{"formula": "Mg2FeH6", "sg": "Fm-3m", "xc": "r2SCAN", "average energy required to remove all H2 [eV per molecule]": 0.96, "maximum mass loss as H2 [%]": 5.47}